According to DFT (r2SCAN), Zn4SeS3 (P-43m) has a bandgap at 300 K computed with the r²SCAN functional of 2.20 eV.